Pt8B2P (C2/m)
functional: DFT-r2SCAN
energy above hull: 46 meV/atom
cohesive energy: 5.83 eV/atom
states at Fermi level: 0.41 per eV per atom
unenhanced Sommerfeld coefficient: 10.8 mJ/(mol K²)
density: 17.1 g/cm³
formation energy with spin-orbit coupling: -0.226 eV/atom

La6Rh20P13 (P-3)
functional: DFT-r2SCAN
energy above hull: 4 meV/atom
cohesive energy: 5.66 eV/atom
states at Fermi level: 0.65 per eV per atom
unenhanced Sommerfeld coefficient: 60.1 mJ/(mol K²)
density: 8.76 g/cm³

monoclinic HfPtZn11 (C2/m)
functional: DFT-r2SCAN
energy above hull: 39 meV/atom
cohesive energy: 2.38 eV/atom
states at Fermi level: 0.26 per eV per atom
unenhanced Sommerfeld coefficient: 8.1 mJ/(mol K²)
density: 9.51 g/cm³
formation energy with spin-orbit coupling: -0.205 eV/atom

tetragonal RhPd4Pt5 (P4/mmm)
functional: DFT-r2SCAN
energy above hull: 2 meV/atom
cohesive energy: 5.06 eV/atom
states at Fermi level: 1.46 per eV per atom
unenhanced Sommerfeld coefficient: 34.3 mJ/(mol K²)
density: 16.65 g/cm³
formation energy with spin-orbit coupling: -0.042 eV/atom

BaRu4Ge4 (I4/m)
functional: DFT-r2SCAN
energy above hull: 78 meV/atom
cohesive energy: 5.09 eV/atom
states at Fermi level: 0.31 per eV per atom
unenhanced Sommerfeld coefficient: 6.57 mJ/(mol K²)
density: 8.35 g/cm³

orthorhombic In5Bi6 (Immm)
functional: r2SCAN+rVV10
energy above hull: 97 meV/atom
cohesive energy: 2.53 eV/atom
states at Fermi level: 0.47 per eV per atom
unenhanced Sommerfeld coefficient: 12.1 mJ/(mol K²)
density: 9.22 g/cm³
formation energy with spin-orbit coupling: 0.050 eV/atom

Ca3Mg2Au4 (C2/m)
functional: DFT-r2SCAN
energy above hull: 35 meV/atom
cohesive energy: 3.31 eV/atom
states at Fermi level: 0.50 per eV per atom
unenhanced Sommerfeld coefficient: 10.53 mJ/(mol K²)
density: 7.46 g/cm³
formation energy with spin-orbit coupling: -0.726 eV/atom

monoclinic LaMg3Ge2 (C2/m)
functional: DFT-r2SCAN
energy above hull: 86 meV/atom
cohesive energy: 3.28 eV/atom
states at Fermi level: 0.41 per eV per atom
unenhanced Sommerfeld coefficient: 5.76 mJ/(mol K²)
density: 4.40 g/cm³

tetragonal Ni2PdSe2 (I4/mmm)
functional: DFT-r2SCAN
energy above hull: 19 meV/atom
cohesive energy: 3.98 eV/atom
states at Fermi level: 0.57 per eV per atom
unenhanced Sommerfeld coefficient: 6.75 mJ/(mol K²)
density: 8.10 g/cm³

orthorhombic Cu8ZnGe2 (Immm)
functional: DFT-r2SCAN
energy above hull: 61 meV/atom
cohesive energy: 3.64 eV/atom
states at Fermi level: 0.29 per eV per atom
unenhanced Sommerfeld coefficient: 7.4 mJ/(mol K²)
density: 8.48 g/cm³

ScNiSi2 (Cmcm)
functional: DFT-r2SCAN
energy above hull: 0.0 meV/atom
cohesive energy: 5.28 eV/atom
states at Fermi level: 0.36 per eV per atom
unenhanced Sommerfeld coefficient: 3.40 mJ/(mol K²)
density: 4.51 g/cm³

orthorhombic Li2YbNb2O7 (Imm2)
functional: DFT-r2SCAN
energy above hull: 52 meV/atom
cohesive energy: 6.05 eV/atom
states at Fermi level: 0.45 per eV per atom
unenhanced Sommerfeld coefficient: 12.7 mJ/(mol K²)
density: 5.73 g/cm³
formation energy with spin-orbit coupling: -2.892 eV/atom

tetragonal CrCo2Pt (P4/mmm)
functional: DFT-r2SCAN
energy above hull: 158 meV/atom
cohesive energy: 4.74 eV/atom
states at Fermi level: 0.65 per eV per atom
unenhanced Sommerfeld coefficient: 6.12 mJ/(mol K²)
density: 12.03 g/cm³
formation energy with spin-orbit coupling: -0.078 eV/atom

monoclinic Fe2InO4 (C2/m)
functional: r2SCAN+U
energy above hull: 49 meV/atom
states at Fermi level: 0.13 per eV per atom
unenhanced Sommerfeld coefficient: 2.10 mJ/(mol K²)
density: 5.72 g/cm³

monoclinic Ti6TaIn3 (P2_1/m)
functional: DFT-r2SCAN
energy above hull: 23 meV/atom
cohesive energy: 4.51 eV/atom
states at Fermi level: 0.59 per eV per atom
unenhanced Sommerfeld coefficient: 13.9 mJ/(mol K²)
density: 7.30 g/cm³
formation energy with spin-orbit coupling: -0.188 eV/atom

Dy7Co4InGe12 (P4/m)
functional: DFT-r2SCAN
energy above hull: 0.0 meV/atom
states at Fermi level: 0.42 per eV per atom
unenhanced Sommerfeld coefficient: 24.0 mJ/(mol K²)
density: 8.84 g/cm³